formula & method & remark & result \\
\hline
body-centered tetragonal In(001)/orthorhombic YF3(010) interface & r2SCAN+rVV10 with HSE06 band edges & this method failed a lab check: a barrier's change between two metals on one substrate & electron barrier height 3.34 eV; hole barrier height 6.97 eV \\
Fm-3m Au(111) on Pna21 ZnSiN2(010), fit 2 & r2SCAN+rVV10 with HSE06 band edges & this method failed a lab check: a barrier's change between two metals on one substrate & electron barrier height 2.62 eV; hole barrier height 2.26 eV \\
Cu(111) in contact with LaPO4(010) & r2SCAN+rVV10 with HSE06 band edges & - & electron barrier height 3.62 eV \\
cubic LaB6(111)/cubic BaF2(111) interface & r2SCAN+rVV10 with HSE06 band edges & this method failed a lab check: a barrier's change between two metals on one substrate & electron barrier height 2.86 eV; hole barrier height 5.98 eV \\
tetragonal ZrS(001)/rock-salt MgO(100) interface & r2SCAN+rVV10 with HSE06 band edges & this method failed a lab check: a barrier's change between two metals on one substrate & electron barrier height 3.51 eV; hole barrier height 3.19 eV \\
P63/mmc Zr(0001) on P63/mmc BN(0001) & r2SCAN+rVV10 with HSE06 band edges & this method failed a lab check: a barrier's change between two metals on one substrate & electron barrier height 1.96 eV; hole barrier height 3.56 eV \\
InAs(001) covered by W & r2SCAN with HSE06 band edges & this method failed a lab check: a barrier's change between two contacts on one III–V crystal; this method failed a lab check: a barrier's change between two nitrides or other such compounds on Si or Ge & electron barrier height -0.415 eV; hole barrier height 0.665 eV \\
MoP on c-BN(110) & r2SCAN with HSE06 band edges & this method failed its lab check & electron barrier height 3.06 eV; hole barrier height 2.72 eV \\
bcc Na(111)/orthorhombic Bi2TeO6(110) interface & r2SCAN+rVV10 with HSE06 band edges & this method failed a lab check: a barrier's change between two metals on one substrate & electron barrier height 0.128 eV; hole barrier height 2.84 eV \\
InAlAs2(001) covered by Ti3Rh5 & r2SCAN with HSE06 band edges & this method failed its lab check & electron barrier height 0.60 eV; hole barrier height 0.76 eV \\
Cmce Ga(001) on Pnma La2TiO5(001) & r2SCAN+rVV10 with HSE06 band edges & this method failed a lab check: a barrier's change between two metals on one substrate & electron barrier height 1.14 eV; hole barrier height 3.95 eV \\
hexagonal Mg(0001)/rhombohedral MgB9N(0001) interface & r2SCAN+rVV10 with HSE06 band edges & this method failed a lab check: a barrier's change between two metals on one substrate & electron barrier height 1.17 eV; hole barrier height 1.18 eV \\
Cr(110) in contact with SnO(001) & r2SCAN+rVV10 with HSE06 band edges & - & electron barrier height -0.15 eV \\
R-3m PtCoO2(01-12) on Pmn21 AgCu2PS4(110) & r2SCAN+rVV10 with HSE06 band edges & this method failed a lab check: a barrier's change between two metals on one substrate & electron barrier height 1.62 eV; hole barrier height 0.88 eV \\
film of a-Al0.9Y0.1O0.91N0.39 on 4H-SiC & r2SCAN with hybrid band edges & a learned potential made the glass; this method failed a lab check: barrier for electrons & conduction-band offset ΔE_c (Al0.9Y0.1O0.91N0.39 minus 4H-SiC) 0.57 eV \\